Crystal  Symmetry  System  Method  Result
cubic Cs1 K1 S1  F-43m, #216  -  DFT-HSE06  smallest principal hole effective mass (HSE06) 2.21 mₑ; maximum effective mass of holes over all directions with the HSE06 hybrid functional 2.21 mₑ; smallest HSE06 direct gap between the top two valence bands near the band edge 0.00 eV; assured HSE06 hole DOS effective mass 10.76 mₑ
orthorhombic As1 Cu1 Ge1 Te1  I212121, #24  carriers: holes  DFT-HSE06  smallest principal hole effective mass (HSE06) 0.14 mₑ; maximum effective mass of holes over all directions with the HSE06 hybrid functional 0.35 mₑ; assured HSE06 hole DOS effective mass 0.21 mₑ; hole Fermi surface complexity factor (HSE06) 0.8; assured hole complexity factor calculated with the HSE06 hybrid functional 0.8; smallest HSE06 direct gap between the top two valence bands near the band edge 0.11 eV